Q: What does r2SCAN give for Sr₂CuGaO₃S (P4/nmm, #129) (at 300 kelvin)?
A: The cubic anharmonic force as a percentage of the harmonic force at classical thermal displacements is 18, the four-phonon scattering as a percentage of all scattering of heat-carrying phonons is 16 and the tunnelling contribution as a percentage of thermal conductivity is 13.